[DFT (r2SCAN)] La5RuAg (C2/c): unit cell volume = 875.0 Å³, number of atoms in the cell = 28
[PBE0] CsTiSe2 (C2/c): volume of the unit cell (Z = 4) = 584.4 Å³
[DFT (r2SCAN)] arsenopyrite-type FeAsTe: volume of the unit cell = 216.0 Å³, number of formula units Z = 4
[DFT (r2SCAN)] Mg2NbB4 (Immm): volume of the unit cell = 148.4 Å³, number of formula units Z = 2